At the r²SCAN+rVV10 level, TaNbGa (I4mm, tetragonal) (remark: doubtful: it includes the strain energy of another functional's geometry) shows a formation enthalpy of -0.21 eV/atom.
At the PET-OMat-S (machine-learned potential) level, ordered Cd0.5Mg0.5S0.75Se0.25 (Pmm2, orthorhombic) shows a formation enthalpy of -1.00 eV/atom.
At the r²SCAN+rVV10 level, Cs2RhOCl5 (Cmcm, orthorhombic) shows a formation enthalpy of -1.46 eV/atom.
According to DFT-r2SCAN, Rb3Cr3Se5S (Cm) has a formation enthalpy of -1.11 eV/atom.